Simulation summary

tetragonal Sr3Te2S (I4/mmm), F_S
functional: r2SCAN+rVV10 with HSE06 band edges
remark: further charges may be stable
unpaired electrons (charge +1): 0.00
unpaired electrons (charge 0): 1

tetragonal intermetallic NiIrZn2 (P4/mmm)
functional: r2SCAN meta-GGA
shear modulus: 83.9 GPa
Young's modulus: 221 GPa
Poisson ratio: 0.32
density: 12.5 g/cm³
hydrostatic bulk modulus: 201 GPa
universal anisotropy index: 1.6

tetragonal HfZr2TiN4 (hafnium zirconium titanium nitride) (P4mm), (110)-oriented surface, 9.0 Å thick film
functional: optB88-vdW
density of states within about 0.2 eV of the Fermi level: 0.422 states/eV per atom

cubic MgZn3Te4 (magnesium zinc telluride) (P-43m)
functional: r2SCAN meta-GGA
shear modulus: 21 GPa
Young's modulus: 54 GPa

low clinoenstatite magnesium metasilicate
functional: r2SCAN meta-GGA
electron mass (along c): 0.41 m_e
electron mass (along b): 0.45 m_e
electron mass (normal to the bc plane): 0.48 m_e

orthorhombic La2IrSi (lanthanum iridium silicide) (Amm2)
functional: r2SCAN meta-GGA
field gradient Vzz (Si): -0.63 ×10²¹ V/m²

W3Zr gate electrode on a-HfO2
functional: r2SCAN with HSE06 band edges
remark: a learned potential made the glass; doubtful
hole barrier: 4.17 eV

CsBaP (Pnma), temperature: 300, mass of: Cs, mass: 300.0
functional: Boltzmann equation in r2SCAN+rVV10, with Cs's mass set to 300
mean lattice thermal conductivity at 300 K by the Boltzmann equation in r2SCAN, with one element's mass changed: 1.17 W/(m K)
lattice thermal conductivity in its best direction at 300 K by the Boltzmann equation in r2SCAN, with one element's mass changed: 1.36 W/(m K)
lattice thermal conductivity in its worst direction at 300 K by the Boltzmann equation in r2SCAN, with one element's mass changed: 0.96 W/(m K)
ratio of the best direction's lattice thermal conductivity to the worst's at 300 K by the Boltzmann equation in r2SCAN, with one element's mass changed: 1.42
mean lattice thermal conductivity with one isotope of each element at 300 K by the Boltzmann equation in r2SCAN, with one element's mass changed: 1.17 W/(m K)
mean width of the phonons, as a share of their frequency, at 300 K by the Boltzmann equation in r2SCAN, with one element's mass changed: 2.36 %

double perovskite Pb2MgTeO6 (R-3)
functional: r2SCAN meta-GGA
electrons per atom (filled shells, Te 5p): 1.2
band centre from the valence band top (filled shells, Te 5p): -5.54 eV
electrons per atom (filled shells, O 2p): 5.1
band centre from the valence band top (filled shells, O 2p): -2.43 eV

tetragonal intermetallic Mg3Ag2 (I4/mmm)
functional: r2SCAN meta-GGA
absorption of a small sphere in water (400 to 700 nm): 10 μm²/μm³
absorption of a small sphere in water (700 to 1350 nm): 3.7 μm²/μm³

monoclinic Cd4Hg2Se2Te3S (C2)
functional: Stillinger-Weber (force field)
bulk modulus: 49 GPa

trigonal Nb3AtBr7 (P3m1)
functional: HSE06 hybrid DFT
calculated band gap: 1.14 eV

monoclinic Mg2HgSe3 (magnesium mercury selenide) (Cc), (010)-oriented surface, top layer MgHgSe2, then Mg2Se2
functional: r2SCAN+rVV10
tensile surface stress averaged over directions: 0.1 N/m

orthorhombic Ba2GeTe4 (Ama2)
functional: HSE06 hybrid DFT
electronic permittivity: 6.75
refractive index: 2.60
birefringence: 0.113
reflectance below the gap: 0.197
electronic polarisability: 42.5 Å³ per formula unit

monoclinic AgCuSb2Se4 (C2)
functional: r2SCAN+rVV10
mean Bader charge (Ag): 0.33 e
mean Bader charge (Cu): 0.43 e
mean Bader charge (Sb): 0.97 e
mean Bader charge (Se): -0.67 e

tetragonal NiSn2Te2F2 (P-4m2)
functional: r2SCAN meta-GGA
field gradient Vzz (Te): 9.00 ×10²¹ V/m²
field gradient's asymmetry (Te): 0.38